Simulation summary

When Al on Zn's site in Cu4CdZnSn2S8 (space group P-42m) is calculated with hybrid DFT (HSE06), the charge-state transition level (+/0) referenced to the VBM is 1.12 eV and the donor ionization energy (+/0) is 0.01 eV.